First-principles data

trigonal ordered Cd0.5Zn0.5S in P3m1
functional: PBEsol
highest zone-centre vibration of the computed cell: 325.2 cm⁻¹

monoclinic Li2CdSnTe3Se in Cm
functional: HSE06
highest zone-centre vibration of the computed cell: 341.3 cm⁻¹
energy of mixing from Li2CdSnTe4 and Li2CdSnSe4 in the I-42m structure: 4.654 meV/atom

orthorhombic AgAlSeS in I2_12_12_1
functional: PET-OMAD-S (machine-learned potential)
highest zone-centre vibration of the computed cell: 417.2 cm⁻¹
energy of mixing from AgAlSe2 and AgAlS2 in the I-42d structure: 4.134 meV/atom